Computed values

Calculations on Fe4O2(O3)(AsO4)3(O2)2 (space group Cmm2) with r²SCAN+U yield an energy above hull of 107 meV/atom and a density of 2.50 g/cm³.
Calculations on ordered Cs1.5Na0.5ThTe3 (space group C2/m) with r²SCAN+rVV10 yield an energy above hull of 15 meV/atom, a cohesive energy of 4.02 eV/atom, a density of 5.47 g/cm³ and a formation energy with spin-orbit coupling of -1.420 eV/atom.
With r²SCAN+rVV10, we obtain for C8H2Cu2N12O (space group C2/c) an energy above hull of 391 meV/atom, a cohesive energy of 5.17 eV/atom and a density of 2.16 g/cm³.
With r²SCAN+rVV10, we obtain for BaMgSbF (space group P4/nmm) an energy above hull of 0.0 meV/atom, a cohesive energy of 4.15 eV/atom, a density of 4.90 g/cm³ and a formation energy with spin-orbit coupling of -2.223 eV/atom.
With r²SCAN, we obtain for CoCr2Se4 (space group C2/m) an energy above hull of 35 meV/atom, a cohesive energy of 3.79 eV/atom and a density of 5.98 g/cm³.
With r²SCAN+U, we obtain for FeNpO4 (space group P21/c) an energy above hull of 140 meV/atom and a density of 7.63 g/cm³.
With r²SCAN, we obtain for Ba3Sr4(BO3)3F5 (space group P63mc) an energy above hull of 0.0 meV/atom, a cohesive energy of 6.01 eV/atom and a density of 4.88 g/cm³. In the lab, it shows a density of 4.814 g/cm³ (calculated from X-ray cell, X-ray diffraction).
With r²SCAN+rVV10, we obtain for C19H15N2P (space group P-1) an energy above hull of 214 meV/atom, a cohesive energy of 5.23 eV/atom and a density of 1.34 g/cm³.
Calculations on Na3Cu3P2 (space group R-3m) with r²SCAN yield an energy above hull of 0.0 meV/atom, a cohesive energy of 3.12 eV/atom and a density of 3.65 g/cm³.
With r²SCAN+U, we obtain for BaCuCo2F8 (space group P-1) an energy above hull of 109 meV/atom and a density of 4.48 g/cm³.
With r²SCAN+rVV10, we obtain for Tl2HgGeSe4 (space group I-42m) an energy above hull of 0.0 meV/atom, a cohesive energy of 2.94 eV/atom, a density of 7.66 g/cm³ and a formation energy with spin-orbit coupling of -0.367 eV/atom. In the lab, Tl2HgGeSe4 (I-42m) shows a density of 7.716 g/cm³ (tetragonal, calculated from X-ray cell).
With r²SCAN+rVV10, we obtain for Tl2HgAuCl6 (space group C2/m) an energy above hull of 45 meV/atom, a cohesive energy of 2.58 eV/atom, a density of 6.00 g/cm³ and a formation energy with spin-orbit coupling of -0.827 eV/atom.
With r²SCAN+rVV10, we obtain for Rb2HgI4 (space group P21/m) an energy above hull of 4 meV/atom, a cohesive energy of 2.31 eV/atom, a density of 4.69 g/cm³ and a formation energy with spin-orbit coupling of -1.129 eV/atom.
Calculations on KBeGaCl4 (space group P21/m) with r²SCAN+rVV10 yield an energy above hull of 65 meV/atom, a cohesive energy of 3.51 eV/atom and a density of 2.51 g/cm³.
Calculations on CsCuPuCl6 (space group C2) with r²SCAN+U+rVV10 yield an energy above hull of 33 meV/atom, a density of 4.03 g/cm³ and a formation energy with spin-orbit coupling of -1.862 eV/atom.
Calculations on Li2Sn(OH)6 (space group P21/c) with r²SCAN yield an energy above hull of 0.0 meV/atom, a cohesive energy of 3.98 eV/atom, a density of 3.07 g/cm³ and a formation energy with spin-orbit coupling of -1.478 eV/atom.
Calculations on KH2PO2 (space group C2/c) with r²SCAN yield an energy above hull of 35 meV/atom, a cohesive energy of 3.88 eV/atom and a density of 2.05 g/cm³.
Calculations on Li2Fe2Mo3O12 (space group Pbcn) with r²SCAN+U yield an energy above hull of 24 meV/atom and a density of 3.50 g/cm³. Experimentally, Li2Fe2Mo3O12 (Pnma) has a density of 4.19 g/cm³ (single crystal, X-ray density, X-ray diffraction).
Calculations on C5H9NO2 (space group P212121) with r²SCAN+rVV10 yield an energy above hull of 142 meV/atom, a cohesive energy of 4.48 eV/atom and a density of 1.38 g/cm³.
With r²SCAN+U, we obtain for CaPuBr6 (space group R-3) an energy above hull of 23 meV/atom and a density of 4.62 g/cm³.
With r²SCAN, we obtain for SrPbHg2F8 (space group I-4m2) an energy above hull of 5 meV/atom, a cohesive energy of 3.55 eV/atom, a density of 7.62 g/cm³ and a formation energy with spin-orbit coupling of -2.462 eV/atom.
With r²SCAN, we obtain for ordered PbZr0.75Ti0.25O3 (space group I4mm) an energy above hull of 40 meV/atom, a cohesive energy of 6.01 eV/atom, a density of 7.85 g/cm³ and a formation energy with spin-orbit coupling of -2.590 eV/atom.
Calculations on C20H20N6NiO10 (space group P-1) with r²SCAN+rVV10 yield an energy above hull of 292 meV/atom, a cohesive energy of 4.93 eV/atom and a density of 1.79 g/cm³.
With r²SCAN+rVV10, we obtain for Sr7Br2Cl12 (space group P-6) an energy above hull of 30 meV/atom, a cohesive energy of 4.38 eV/atom and a density of 3.59 g/cm³.